At the DFT (r2SCAN) level, Sc3Co2Si3 (space group Cmcm, orthorhombic) shows a modulus of rigidity of 86 GPa and an elastic modulus (E) of 211 GPa.
According to DFT (r2SCAN), CaCoIrSi2 (space group I-4m2) has a modulus of rigidity of 91.8 GPa, an elastic modulus (E) of 225 GPa, a Poisson coefficient of 0.22, a density of 7.30 g cm⁻³, a bulk modulus (K) of 133 GPa and an A^U of 0.14.
At the DFT (r2SCAN) level, Sr3TeO4Br2 (space group Amm2, orthorhombic) shows a modulus of rigidity of 16 GPa and an elastic modulus (E) of 41 GPa.
According to DFT (r2SCAN), Ta3W4Mo (space group P4/mmm) has a modulus of rigidity of 105 GPa, an elastic modulus (E) of 279 GPa, a Poisson coefficient of 0.33, a density of 17.3 g cm⁻³, a bulk modulus (K) of 270 GPa and an A^U of 0.11.
At the DFT (r2SCAN) level, Cr2SbS2 (space group P2_1/m, monoclinic) shows a modulus of rigidity of 32.4 GPa, an elastic modulus (E) of 76.8 GPa, a Poisson coefficient of 0.19, a density of 4.85 g cm⁻³, a bulk modulus (K) of 39.1 GPa and an A^U of 0.66.
At the DFT (r2SCAN) level, Ti3SnN2 (space group P63/mmc) shows a modulus of rigidity of 101 GPa, an elastic modulus (E) of 257 GPa, a Poisson coefficient of 0.26, a density of 6.37 g cm⁻³, a bulk modulus (K) of 180 GPa and an A^U of 0.25.
According to r2SCAN+rVV10, KMgBi (space group P4/nmm) has a modulus of rigidity of 15 GPa and an elastic modulus (E) of 37 GPa.
According to r2SCAN+rVV10, C2H4N4S (space group P2_1/c, monoclinic) has a modulus of rigidity of 7.6 GPa, an elastic modulus (E) of 20.0 GPa, a Poisson coefficient of 0.32, a density of 1.79 g cm⁻³, a bulk modulus (K) of 16.7 GPa and an A^U of 7.7.